formula; space group; functional; formation energy [eV per atom]
TlVI4; P-1; r²SCAN+U+rVV10; -0.58
Ni2ZrSn; Fm-3m; rVV10; -0.46